Simulation summary

double perovskite strontium yttrium tantalate by an optimally tuned hybrid (PBE-based, with a spin-orbit correction) → calculated difference between the minimum direct gap and the fundamental gap with the optimally tuned hybrid functional 0.04 eV